Computed values

When W2IrPt in P4/mmm, no. 123 is calculated with HSE06 (remark: doubtful), the density of states N(E) averaged over approximately EF ± 0.2 eV is 0.363 states/eV per atom and the mean Fermi velocity ⟨vF⟩ is 6.805 10⁵ m/s.
We ran r2SCAN+rVV10 on Fr2LiYI6 in Fm-3m and found that its Y 4d orbital occupancy per atom is 1.8, its I 5p orbital occupancy per atom is 5.5 and its occupied I 5p band centre relative to the VBM is -1.31 eV.
We ran r2SCAN on Ca2Rh5ZnAs2 in P4/mbm, no. 127 and found that its DOS at the Fermi level is 0.26 per eV per atom.
We ran HLE16 on Rb2PdF2Br2 in Pmm2, no. 25 and found that its ⟨ε∞⟩ is 2.428 and its long-wavelength refractive index n∞ averaged over polarisation directions is 1.558.
When K6PaO6 in R-3, no. 148 is calculated with r2SCAN, the EFG Vzz (K) is 4.38 ×10²¹ V/m², the electric field gradient asymmetry η at the potassium nucleus is 0.92, the K quadrupolar coupling magnitude is 6.39 MHz, the max. NQR freq. (K) is 3.61 MHz, the EFG Vzz (O) is 4.70 ×10²¹ V/m² and the electric field gradient asymmetry η at the oxygen nucleus is 0.16.
When Ca3SnH2 in Cmcm, no. 63 (for T = 300 K) is calculated with r2SCAN, the phonon frequency at which cumulative κ_lat reaches 50% of the total is 48 cm-1 and the phonon frequency at which cumulative κ_lat reaches 90% of the total is 179 cm-1.
When CsHoZnTe3 in Cmcm, no. 63 is calculated with vdW-DF-cx (remark: 4f levels left out), the theoretical lowest direct bandgap is 1.28 eV. Experiment gives it a band gap of 2.12 eV (approximate value).
When Mg14HfZr in Pm, no. 6 is calculated with r2SCAN, the density of states at the Fermi level with spin-orbit coupling is 0.49 per eV per atom and the cohesive energy per atom with spin-orbit coupling (SOC) is 2.19 eV/atom.
When a crystalline AlHf electrode on a-Al2O3 is calculated with r2SCAN with HSE06 band edges (remark: a learned potential made the glass; doubtful), the p-type Schottky barrier is 4.858 eV.
When Li2BaCaP2 in P-3m1, no. 164 is calculated with MACE-MPA-0 (machine-learned potential) (remark: without LO-TO splitting), the highest Γ-point phonon frequency is 370 cm-1.
When Fr2PbPoSe in P21/m, no. 11 is calculated with r2SCAN+rVV10, the ⟨V_Bader⟩(Fr) is 46.7 Å^3, the ⟨V_Bader⟩(Pb) is 32.7 Å^3, the ⟨V_Bader⟩(Po) is 59.0 Å^3 and the ⟨V_Bader⟩(Se) is 44.7 Å^3.
When TlBCl4 in P-421c is calculated with r2SCAN+SOC, the r²SCAN energy gap with spin-orbit interaction is 4.59 eV.
We ran rVV10 on ZnS2C2O6F6 in R-3, no. 148 and found that its mean atomic volume is 13 A^3/atom.
We ran r2SCAN+rVV10 on NaV5Te8 in Cm and found that its E_hull is 43 meV/atom, its cohesive energy (E_coh) is 3.87 eV/atom, its density ρ is 5.97 g cm⁻³ and its ΔHf (incl. SOC) is -0.588 eV/atom.
We ran r2SCANh on Zn2SnGeN4 in I-4, no. 82 and found that its theoretical band gap Eg is 1.9 eV.
When Mo2CoSn in P3, no. 143 is calculated with r2SCAN, the mean atomic volume is 19 A^3/atom.